Fe4Ir3Ru [I4/mmm] by r²SCAN → E_f -0.16 eV/atom
Cs2OsO5 [Fmm2], no spin by r²SCAN → E_f -1.50 eV/atom
CuAuSb3 [P-6c2] by r²SCAN → E_f 0.10 eV/atom
In2S2Se [R-3m] by rev-vdW-DF2 → E_f -0.58 eV/atom
BiGa2O5 [Pc] by HSE06+D3 → E_f -1.60 eV/atom
Pd14AgBi [P4/mmm] by r²SCAN → E_f -0.08 eV/atom
LuSeH [P-6m2] by PBEsol → E_f -1.43 eV/atom
defect chalcopyrite CdAl2Te4 [I-4] by HSE06+D3 → E_f -0.51 eV/atom